Computed values

Q: What does r2SCAN+rVV10 give for monoclinic Fe$_{5}$Ge$_{2}$(112) surface in C2/m?
A: The work function is 4.7 eV.

Q: What does r2SCAN with HSE06 band edges give for a substitutional Li impurity at the Zn site (Li$_\text{Zn}$) in wurtzite-stannite copper zinc silicon selenide?
A: The transition level above valence band (0/-1) is 0.07 eV and the transition level below conduction band (0/-1) is 1.60 eV.